formula & symmetry & method & remark & result \\
\hline
K2CuCl3 & No. 62 & r2SCAN+rVV10 & - & elastic stiffness C11 43.3 GPa; elastic stiffness C12 11.7 GPa; elastic stiffness C13 16.2 GPa; elastic stiffness C22 43.6 GPa; elastic stiffness C23 22.0 GPa; elastic stiffness C33 43.6 GPa \\
Pt4CuAu & P4/mmm & r2SCAN & - & elastic stiffness C11 364 GPa; elastic stiffness C12 151 GPa; elastic stiffness C13 193 GPa; elastic stiffness C33 263 GPa; elastic stiffness C44 54.8 GPa; elastic stiffness C66 20.0 GPa \\
Ca3Ag2Sn3 & No. 63 & r2SCAN & - & elastic stiffness C44 32.4 GPa; elastic stiffness C55 31.5 GPa; elastic stiffness C66 28.6 GPa \\
Bi2AsS2 & No. 12 & r2SCAN+rVV10 & - & elastic stiffness C46 2.7 GPa \\
ordered SnAs0.75P0.25 & No. 123 & r2SCAN & - & elastic stiffness C11 129 GPa; elastic stiffness C12 62.3 GPa; elastic stiffness C13 30.2 GPa; elastic stiffness C33 158 GPa; elastic stiffness C44 34.1 GPa; elastic stiffness C66 64.6 GPa \\
Y4Ni3Pt & No. 25 & r2SCAN & - & elastic stiffness C44 40.9 GPa; elastic stiffness C55 32.8 GPa; elastic stiffness C66 27.0 GPa \\
Li3PrBi2 & No. 164 & r2SCAN & - & elastic stiffness C11 87.4 GPa; elastic stiffness C12 15.4 GPa; elastic stiffness C13 18.2 GPa; elastic stiffness C33 80.9 GPa; elastic stiffness C44 31.2 GPa; elastic stiffness C14 -15.5 GPa \\
Mo2C & No. 162 & r2SCAN & - & elastic stiffness C11 500 GPa; elastic stiffness C12 191 GPa; elastic stiffness C13 236 GPa; elastic stiffness C33 481 GPa; elastic stiffness C44 176 GPa; elastic stiffness C15 -4.2 GPa \\
La5As4Te & No. 71 & r2SCAN+rVV10 & - & elastic stiffness C44 28.1 GPa; elastic stiffness C55 71.3 GPa; elastic stiffness C66 28.4 GPa \\
PbLuCuSe3 & No. 63 & r2SCAN & elastically unstable & elastic stiffness C11 118 GPa; elastic stiffness C12 41.3 GPa; elastic stiffness C13 26.3 GPa; elastic stiffness C22 82.6 GPa; elastic stiffness C23 36.4 GPa; elastic stiffness C33 100 GPa \\
Sm2InGe2 & P4/mbm & r2SCAN & - & elastic stiffness C11 98.9 GPa; elastic stiffness C12 48.2 GPa; elastic stiffness C13 54.8 GPa; elastic stiffness C33 134 GPa; elastic stiffness C44 56.4 GPa; elastic stiffness C66 32.6 GPa \\
HfTi2MnCo8 & R3m & r2SCAN & - & elastic stiffness C11 300 GPa; elastic stiffness C12 132 GPa; elastic stiffness C13 108 GPa; elastic stiffness C33 308 GPa; elastic stiffness C44 58.2 GPa; elastic stiffness C14 -30.1 GPa \\